TiV3O9 [Cc]
functional: r2SCAN+U
highest phonon frequency: 1009 cm-1
mean phonon frequency: 389 cm-1
Debye temperature of the mean phonon frequency: 747 K
widest phonon gap: 146 cm-1
zero point energy: 72.4 meV/atom
isochoric specific heat at 298 K: 0.691 J/(g K)

LiCaAs [Pnma]
functional: r2SCAN
highest phonon frequency: 402 cm-1
highest longitudinal phonon frequency at gamma: 391 cm-1
mean phonon frequency: 214 cm-1
Debye temperature of the mean phonon frequency: 410 K
widest phonon gap: 43 cm-1
zero point energy: 39.8 meV/atom

InRhTm4 [F-43m]
functional: r2SCAN
highest phonon frequency: 156 cm-1
mean phonon frequency: 97 cm-1
Debye temperature of the mean phonon frequency: 185 K
widest phonon gap: 7 cm-1
zero point energy: 18.0 meV/atom
isochoric specific heat at 298 K: 0.164 J/(g K)

strontium hexafluorotitanate [Fm-3m]
functional: r2SCAN
remark: has imaginary modes
highest phonon frequency: 685 cm-1
highest longitudinal phonon frequency at gamma: 685 cm-1

GaLi5S4 [P21/m]
functional: r2SCAN
highest phonon frequency: 474 cm-1
highest longitudinal phonon frequency at gamma: 474 cm-1
mean phonon frequency: 254 cm-1
Debye temperature of the mean phonon frequency: 488 K
widest phonon gap: 0 cm-1
zero point energy: 47.3 meV/atom

H4KLiN2O6S2 [P21]
functional: r2SCAN
highest phonon frequency: 3497 cm-1
highest longitudinal phonon frequency at gamma: 3497 cm-1
mean phonon frequency: 808 cm-1
Debye temperature of the mean phonon frequency: 1549 K
widest phonon gap: 1693 cm-1
zero point energy: 150.2 meV/atom

NiV2O6 [P-1]
functional: r2SCAN+U
highest phonon frequency: 1033 cm-1
highest longitudinal phonon frequency at gamma: 1033 cm-1
mean phonon frequency: 413 cm-1
Debye temperature of the mean phonon frequency: 792 K
widest phonon gap: 46 cm-1
zero point energy: 76.7 meV/atom

tin niobate [R3m]
functional: r2SCAN
highest phonon frequency: 941 cm-1
highest longitudinal phonon frequency at gamma: 936 cm-1
mean phonon frequency: 342 cm-1
Debye temperature of the mean phonon frequency: 657 K
widest phonon gap: 88 cm-1
zero point energy: 63.7 meV/atom